Simulation summary

Calculations on YScRh (Pnma) with DFT-r2SCAN yield a volume-normalised absorption cross-section of a small spherical particle in water over 400–700 nm of 15 μm²/μm³ and a volume-normalised absorption cross-section of a small spherical particle in water over 700–1350 nm of 5.5 μm²/μm³.